DFT results

DFT-r2SCAN gives AuGaCl₄ in I4̄ a unit cell volume (Z = 2) of 332.0 Å³ and a volume per atom of 27.66 Å³. DFT-r2SCAN predicts that ZnNi₅ in Cmmm has a unit cell volume (Z = 2) of 130.0 Å³. DFT-HSE06 gives Rh₂ZnAuBi₈ in I4/mmm a unit cell volume (Z = 2) of 633.8 Å³. r²SCAN+U gives Li₄Fe(As₃O₉)₂·4H₂O in P1̄ a unit cell volume (Z = 1) of 467.4 Å³. DFT-r2SCAN predicts that Cs₂Pb₂Si₃O₉ in R3 has a unit cell volume (hexagonal axes, Z = 3) of 966.2 Å³. DFT-HSE06 predicts that CsRbAgBi in Amm2 has a unit cell volume of 690.6 Å³ and a number of formula units Z of 4. DFT-r2SCAN gives Nb₄GaTe₈ in F4̄3m a unit cell volume of 1422 Å³ and a number of atoms in the cell of 52. revPBE gives rock salt InN a unit cell volume (Z = 4) of 105.4 Å³. DFT-PBEsol predicts that YZn₂Ga in P6₃/mmc has a unit cell volume of 144.1 Å³, a number of atoms in the cell of 8 and a volume per atom of 18.02 Å³. DFT-r2SCAN gives MnOF₂ in P2₁/c a unit cell volume of 204.3 Å³, a number of atoms in the cell of 16 and a volume per atom of 12.77 Å³. DFT-r2SCAN predicts that YZrZn₂ in P4/mmm has a unit cell volume of 81.21 Å³, a number of formula units Z of 1 and a volume per atom of 20.30 Å³. DFT-r2SCAN gives PrRu4As12 in Im-3 a unit cell volume (Z = 2) of 623.2 Å³. MACE-MPA-0 (machine-learned potential) gives EuPtAlGa₂ in C2 a unit cell volume (10 atoms) of 201.8 Å³. r²SCAN+rVV10 predicts that CsAg in R3̄m has a unit cell volume (hexagonal axes) of 602.3 Å³ and a number of formula units Z of 6. DFT-PBE gives MnCoPd₃Ni₃ in P4̄m2 a unit cell volume of 104.6 Å³ and a number of formula units Z of 1. DFT-r2SCAN gives BaBiCuSe₃ in Cmcm a unit cell volume (Z = 4) of 645.8 Å³. DFT-r2SCAN predicts that Mg₃HgO₄ in Pmmm has a unit cell volume (8 atoms) of 86.67 Å³. DFT-r2SCAN gives VFe₄Ni₁₅ in P4/mmm a unit cell volume of 217.2 Å³, a number of formula units Z of 1 and a volume per atom of 10.86 Å³. r²SCAN+SOC gives MgPd2Sb in Fm-3m a unit cell volume of 273.2 Å³ and a number of atoms in the cell of 16. DFT (LDA) gives La₄Te₃S in R3̄m a unit cell volume (hexagonal axes) of 714.2 Å³ and a number of formula units Z of 3. MACE-MPA-0 (machine-learned potential) predicts that Ba₂SrCu₃O₆ in C2/m has a unit cell volume (Z = 2) of 359.2 Å³. DFT-PBEsol gives Mg₄CuPdGe₂ in P6̄m2 a unit cell volume of 140.5 Å³, a number of formula units Z of 1 and a volume per atom of 17.57 Å³. r²SCAN0 gives CsSiBO₄ in Pnma a unit cell volume (Z = 4) of 372.4 Å³. HISS gives Y₃InO in Pm3̄m a unit cell volume (5 atoms) of 108.2 Å³. r²SCAN+rVV10 predicts that InNb₈P₄Se₈ in P6̄m2 has a unit cell volume (21 atoms) of 436.6 Å³. MS-PBEl predicts that rock salt TaC in Fm3̄m has a unit cell volume of 88.58 Å³ and a number of formula units Z of 4. DFT-PBE gives Sb in P4₁32 a unit cell volume (20 atoms) of 614.6 Å³. DFT-PBE predicts that RbCaBi in P4/nmm has a unit cell volume (6 atoms) of 262.9 Å³. SevenNet-l3i5 (machine-learned potential) gives MnFe₃PdNi₃ in Imm2 a unit cell volume (16 atoms) of 195.3 Å³. r²SCAN+rVV10 predicts that KTlGeSe₃ in C2/m has a unit cell volume (Z = 4) of 720.7 Å³. DFT-PBEsol predicts that Mg4ZnS5 in R3m has a unit cell volume (hexagonal axes) of 655.8 Å³ and a number of formula units Z of 3. PET-MAD-S 1.6 (machine-learned potential) gives LiInTa2N4 in I-4m2 a unit cell volume of 170.0 Å³ and a number of formula units Z of 2.